Computed values

formula & space group & system & theory & work function [eV] \\
\hline
Heusler Au2ZrIn & Fm-3m & (110) surface, ending in Au2ZrIn over Au2ZrIn & DFT-r2SCAN & 4.57 \\